Simulation summary

PbLa2I2 (space group P-3m1) was studied in r²SCAN+rVV10, where its unit-cell volume (5 atoms) equals 203.1 Å³. Cr2MnSe4 (space group P-1) was studied in HSEsol (remark: doubtful), where its unit-cell volume equals 139.1 Å³, its number of formula units Z equals 1 and its volume per atom equals 19.88 Å³. AgNi (space group Pm-3m) was studied in MACE-MPA-0 (machine-learned potential), where its unit-cell volume (2 atoms) equals 28.98 Å³. AuAgLaMg (space group R3m) was studied in WC, where its unit-cell volume (hexagonal axes) equals 273.9 Å³ and its number of formula units Z equals 3. BiNiIn2AgSb (space group C2) was studied in r²SCAN+rVV10, where its unit-cell volume equals 258.8 Å³ and its number of formula units Z equals 2. YAg (space group Pm-3m) was studied in B3LYP, where its unit-cell volume equals 49.88 Å³ and its number of atoms in the cell equals 2. Within r²SCAN+rVV10, WCdSr2O6 (space group R-3) is found to have a unit-cell volume (hexagonal axes, 30 atoms) of 406.2 Å³ and a volume per atom of 13.54 Å³. Within GGA-PBEsol, Sn5C2Si3 (space group R3m) is found to have a unit-cell volume (hexagonal axes) of 666.4 Å³ and a number of atoms in the cell of 30. NiPt2IrMo4 (space group Amm2) was studied in r²SCAN, where its unit-cell volume (Z = 2) equals 234.6 Å³ and its volume per atom equals 14.66 Å³. Sc2ZnSiO6 (space group P21/c) was studied in SevenNet-0+D3(BJ) (machine-learned potential), where its unit-cell volume equals 195.2 Å³ and its number of atoms in the cell equals 20. Within r²SCAN+rVV10, MnMoTe4 (space group P-3m1) is found to have a unit-cell volume of 158.8 Å³ and a number of formula units Z of 1. Within r²SCAN+U, Mn3K4F10 (space group I4/mmm) is found to have a unit-cell volume of 525.3 Å³ and a number of formula units Z of 2. SrAu2AgZn2 (space group P-3m1) was studied in GGA-PBEsol, where its unit-cell volume equals 120.2 Å³, its number of atoms in the cell equals 6 and its volume per atom equals 20.04 Å³. Within GGA-PBE, cadmium thiogallate (Ga2CdS4) is found to have a unit-cell volume of 329.5 Å³, a number of formula units Z of 2 and a volume per atom of 23.53 Å³. Within r²SCAN, HgScRbBr6 (space group P312) is found to have a unit-cell volume of 332.4 Å³ and a number of atoms in the cell of 9. Within r²SCAN, B2O3 (space group I2_13) is found to have a unit-cell volume of 2624 Å³ and a number of formula units Z of 12.